1. RbBaHgSb in F-43m: PBEsol (remark: doubtful) mean electronic relative permittivity 17.33, long-wavelength refractive index (mean over directions) 4.163
2. W2Tc5Ge2 in I4/mmm: r2SCAN density 12.79 g/cm³, energy above competing phases 19 meV/atom, cohesive energy 6.18 eV/atom, states at Fermi level 0.54 per eV per atom
3. La2ZnRuO6 in P21/m: r2SCAN distance to the next valence band of its spin 0.00 eV
4. NaZn3F7 in C2/c: r²SCAN shifted to the HSE06 gap refractive index at 589 nm (at 59° from c) 1.47, refractive index at 589 nm (along b) 1.48, refractive index at 589 nm (at 26° from a) 1.49
5. Pd2VTe4 in C2/m: r2SCAN field gradient Vzz (Pd) -0.52 ×10²¹ V/m², field gradient's asymmetry (Pd) 0.28, quadrupole coupling size (Pd) 8.36 MHz, highest NQR line (Pd) 2.47 MHz, field gradient Vzz (V) -3.09 ×10²¹ V/m², field gradient's asymmetry (V) 0.64
6. Ga2Sn in P63/mmc: r2SCAN reflectance (450 nm) 93 %, reflectance (550 nm) 93 %, reflectance (633 nm) 93 %, reflectance (650 nm) 93 %
7. Sr3Al2O6 in I4/mmm, conduction electrons: r²SCAN + SOC highest power factor over relaxation time (with a coefficient of at least 100 microvolt per K, 300 K) 6.9 ×10¹⁰ W/(m K² s)
8. ordered Zr0.25Ti0.75 in P63/mmc: r2SCAN bulk modulus 109 GPa
9. AgCuIn4 in C2/m: HISS density of states within about 0.2 eV of the Fermi level 0.282 states/eV per atom
10. Ni5GaSb in P4/mmm: r2SCAN elastic constant (C11) 216 GPa, elastic constant (C12) 120 GPa, elastic constant (C13) 159 GPa, elastic constant (C33) 233 GPa, elastic constant (C44) 102 GPa, elastic constant (C66) 88.4 GPa
11. ordered Zn0.5Hg0.5Sn0.5Ge0.5P2 in I-4: PBEsol+D3(BJ) energy of formation -0.06 eV/atom
12. KCuP3O9 in P1: r²SCAN+U energy above hull 0.0 meV/atom, density 2.73 g/cm³
13. CaLa2Pt in R3m: r2SCAN net spin moment (with spin-orbit coupling) 0.08 μB per formula unit
14. NaCuO in I4/mmm: r²SCAN+U shear modulus 24 GPa, Young's modulus 62 GPa
15. YMn4Se8 in R-3m: r2SCAN calculated whole band gap of the insulating spin 1.15 eV
16. AlZrSbO6 in P42nm, 121Sb Mössbauer resonance: r2SCAN isomer shift against InSb (Sb) 8.43 mm/s, quadrupole coupling (Sb) 2.00 mm/s, field gradient Vzz (Sb) -4.57 ×10²¹ V/m², field gradient's asymmetry (Sb) 0.24
17. CrB-type NbB(111) surface: r2SCAN surface energy 3.13 J/m2
18. Zn2AsPO7 in Cm: r2SCAN mean electron mass 0.40 m_e
19. R-3m KErTe2(0001) on P42/mnm TiO2(100), fit 2: r²SCAN+rVV10 with HSE06 band edges (remark: 4f levels left out) valence offset (film less substrate) 3.18 eV, conduction offset (film less substrate) 1.46 eV
20. ordered Mg0.5Zn0.5O in P3m1, Ag substitutional on Mg (site 2 of 3), 1/9 substitution: r2SCAN substitution energy 6.84 eV
21. CsLi2ICl2 in P21/m: r²SCAN+rVV10 field gradient Vzz (Cs) 2.07 ×10²¹ V/m², field gradient's asymmetry (Cs) 0.80, quadrupole coupling size (Cs) 0.172 MHz, highest NQR line (Cs) 0.034 MHz, field gradient Vzz (Li) -0.13 ×10²¹ V/m², field gradient's asymmetry (Li) 0.82
22. Ru: r2SCAN (remark: without LO-TO splitting) top optical phonon 260 cm-1
23. Cu4TiSe4 in I-42m: r2SCAN static permittivity 10.7
24. Y2Co2In in C2/c: r2SCAN calculated band gap 0.00 eV